Computed values

compound	system	theory	remark	dopant segregation energy (interface minus Si bulk) [eV]	ΔE_seg (Si0.5Ge0.5 bulk → interface) [eV]
F as an interstitial at the interface of Si0.5Ge0.5 on Si(111)	0.65×10¹⁴ per cm²	r2SCAN	the alloy is an ordered stand-in	-0.04	0.11